Computed values

hybrid DFT (HSE06) gives CrAsTe (space group P213, #198) a calculated E_gap of 1.04 eV.